Calculated properties

trirutile-type NiTa2O6 was studied in r²SCAN+U, where its magnetic moment per atom equals 0.0 Bohr magnetons per atom. Within r²SCAN, Ca3HgO2(O2)2 [C2] is found to have a magnetic moment per atom of 0.0 Bohr magnetons per atom. KPu3Br8 [Pm-3m] was studied in r²SCAN+rVV10, where its magnetic moment per atom equals 1.4 Bohr magnetons per atom. Ba6SrCa5 [C2/m] was studied in r²SCAN, where its magnetic moment per atom equals 0.0 Bohr magnetons per atom. Within r²SCAN+rVV10, Li2OsCl6 [R-3] is found to have a magnetic moment per atom of 0.2 Bohr magnetons per atom. BaFe2AsN2 [P21/m] was studied in r²SCAN, where its magnetic moment per atom equals 0.0 Bohr magnetons per atom. Within r²SCAN, TmFe3Si2 [P6/mmm] (remark: 4f moments left out) is found to have a magnetic moment per atom of 0.0 Bohr magnetons per atom. TiSi2-type TiGe2 was studied in GGA-PBEsol, where its magnetic moment per atom equals 0.0 Bohr magnetons per atom. Within HSEsol, the (110) surface plane of Mg4CuO5 [I4/mmm] (6.3 Å film) is found to have a magnetic moment per atom of 0.1 Bohr magnetons per atom. Within r²SCAN, Sr3Au2O4 [P-421c] is found to have a magnetic moment per atom of 0.0 Bohr magnetons per atom. fcc Ca [Fm-3m] was studied in r²SCAN0, where its magnetic moment per atom equals 0.0 Bohr magnetons per atom. Within HSE06, PbNd6O4(PO4)4 [P-1] (remark: 4f moments left out) is found to have a magnetic moment per atom of 0.0 Bohr magnetons per atom.